Crystal & Symmetry & Case & experiment & Theory & Remark & Result \\
\hline
Ag6Au5Pt & Immm, orthorhombic & - & - & r²SCAN & - & density of states at the Fermi level 0.23 per eV per atom \\
YPt3(100)/Bi2O2Se(101) interface & - & - & - & r²SCAN+rVV10 & - & shortest interatomic distance across the interface 2.49 Å \\
Li2MgPt2O6 & C2/m & - & - & HSE & - & calculated E_g 3.75 eV \\
N5NpSr4 & I4, tetragonal & - & - & r²SCAN shifted to the HSE06 gap & - & calculated absorption onset relative to the band gap 0.32 eV; direct absorption edge (α = 10 μm⁻¹) 3.14 eV; direct optical absorption coefficient α at λ = 589 nm 0.00 per μm; limiting efficiency of a 0.5-micrometre-thick solar cell based on the direct absorption spectrum 8.6 % \\
TlSrSbI6 & P312 & - & - & r²SCAN+rVV10 & - & electron occupation of the 5p subshell per iodine atom 5.4; centroid of the occupied I 5p PDOS (E_VBM = 0) -1.68 eV \\
Cs2Li2PaSe4 & C2/m, monoclinic & - & - & r²SCAN+rVV10 & - & EFG tensor eigenvalue V_zz for Cs -6.46 ×10²¹ V/m²; asymmetry parameter η of the Cs EFG tensor 0.05; magnitude of the Cs quadrupole coupling constant 0.536 MHz; highest Cs NQR frequency 0.115 MHz; EFG tensor eigenvalue V_zz for Li -0.05 ×10²¹ V/m²; asymmetry parameter η of the Li EFG tensor 0.76 \\
(011) GeLa27Pt17 surface & P1, triclinic & - & - & r²SCAN & - & surface energy σ 0.82 J/m2 \\
olivine-type GeNaO4Tb & - & at a temperature of 300 K & - & r²SCAN & - & lattice contribution to the thermal conductivity 4.2 W m⁻¹ K⁻¹; isotopically pure lattice thermal conductivity 4.2 W m⁻¹ K⁻¹; lattice contribution to the thermal conductivity with 100 nm grains 2.9 W m⁻¹ K⁻¹; phonon thermal diffusivity 1.8 mm²/s; C_V per unit volume 2.31 MJ/(m³ K); anharmonic linewidth/frequency (heat-capacity-weighted, %) 2.2 \\
betaII-lithium cobalt silicate & - & - & - & r²SCAN+U shifted to the HSE06 gap & - & direct absorption edge (α = 1 μm⁻¹) 5.11 eV; calculated absorption onset relative to the band gap 0.13 eV; direct absorption edge (α = 10 μm⁻¹) 6.14 eV; direct optical absorption coefficient α at λ = 589 nm 0.00 per μm; limiting efficiency of a 0.5-micrometre-thick solar cell based on the direct absorption spectrum 0.0 % \\
CaN10Si7 & Pc, monoclinic & - & - & r²SCAN & - & upper bound on the polarization switching barrier 274 meV per atom; upper bound to the double-well depth of the polar distortion 236 meV per atom; upper limit on the intrinsic ferroelectric switching field E_sw 139 MV/cm; nonpolar reference energy per atom above the polar state 236 meV per atom \\
BaSrZnP2 & Cmc21 & - & - & r²SCAN & - & temperature derivative of the conduction band minimum energy at room temperature without thermal expansion -0.09 meV/K; fixed-lattice zero-point renormalisation of the conduction band edge -33 meV; conduction band edge shift at room temperature (fixed lattice) -52 meV \\
indium sulfide & Cc, monoclinic & -4.5% [010] uniaxial strain, lateral dimensions fixed & unstrained In2S3 (β, I41/amd): band gap = 2.0 eV & HSE & - & calculated E_g 2.75 eV \\
C13H8CuF3N2Se & C2/m, monoclinic & - & - & r²SCAN+rVV10 & - & electron effective mass m* 2.30 m_e \\
EuO6PaSr2 & C2/m, monoclinic & - & - & HSE & - & calculated minimum direct energy gap 3.49 eV \\
Co6Ge2Si & Amm2 & (111) surface & - & r²SCAN & - & surface energy σ 1.62 J/m2 \\
NaAg2PuBr6 & R-3 & - & - & r²SCAN+rVV10 & - & magnetic moment 0.50 Bohr magnetons per atom \\
Pt4YZn & F-43m, cubic & - & - & r²SCAN & - & spectral position of the reflectivity minimum 740 nm; dip reflectivity R_dip 48 % \\
BeO(11-20)/CaBr2(110) heterojunction & - & - & - & r²SCAN+rVV10 with HSE06 band edges & - & barrier height for holes going from BeO to CaBr2 -0.46 eV; barrier height for electrons going from CaBr2 to BeO 3.25 eV \\
CeHf2LiN4 & Cmcm, orthorhombic & - & - & r²SCAN & - & D(E_F) with spin-orbit interaction 0.23 per eV per atom \\
NiPt2Ti & P4/mmm, tetragonal & - & - & r²SCAN & - & ΔE_f -0.82 eV atom⁻¹ \\
O8Pt3Zn2 & C2/m, monoclinic & - & - & r²SCAN & elastically unstable & C46 -23.6 GPa \\
fergusonite LaNbO4 & C2/c & +1.5% shear strain between [100] and [010] & - & GGA-PBEsol & - & strain energy 0.440 meV per atom; shear stress 0.690 GPa \\
SrSiP2 & I-42d & - & - & r²SCAN & signs depend on the cell's orientation & d14 coefficient 11.6 pC/N; d36 coefficient 72.2 pC/N \\
amorphous gallium-germanium-arsenic-selenium (12 at.% Ga, 11 at.% Ge, 28 at.% As and 49 at.% Se) & - & - & - & r²SCAN with HSE06's shift & a learned potential made the glass & n at 1550 nm 2.993 \\
BaO4Re & I4_1/a, tetragonal & - & - & r²SCAN & - & Curie-Weiss temperature θ_CW 0.56 K \\
Ru3Th7 & P6_3mc, hexagonal & - & - & r²SCAN & - & Bader partial charge averaged over Th sites 0.81 e; Bader partial charge averaged over Ru sites -1.90 e \\
CaMgB2O5 & P21/c & - & - & r²SCAN & - & energy above hull (E_hull) 0.0 meV per atom; cohesive energy of the solid 6.34 eV atom⁻¹; volumetric mass density 3.01 g/cm3 \\
KScSe2 & R-3m, rhombohedral & - & - & r²SCAN+rVV10 & - & basal-plane hole effective mass 0.42 m_e; hole effective mass along [001] 3.4 m_e \\
C2FeLu & Amm2, orthorhombic & - & - & r²SCAN & - & local magnetic moment on Fe 1.68 Bohr magnetons \\
hafnium oxide & P4_2/nmc, tetragonal & - & HfO2 (phase not stated): formation enthalpy = -1110 kJ/mol & r²SCAN & - & ΔE_f -3.75 eV atom⁻¹ \\
SrHfSi3O9 & P-6c2 & electrons & - & r²SCAN+SOC & - & thermoelectric power at 600 K and a carrier density of 1e+18 cm⁻³ -498 μV K⁻¹; thermoelectric power at 600 K and a carrier density of 1e+19 cm⁻³ -302 μV K⁻¹; thermoelectric power at 600 K and a carrier density of 1e+20 cm⁻³ -128 μV K⁻¹ \\
Mg6Rh5Sn & Immm, orthorhombic & - & - & r²SCAN & - & L* 84; a* -1; CIELAB yellow-blue coordinate b* 11; chroma C* 11 \\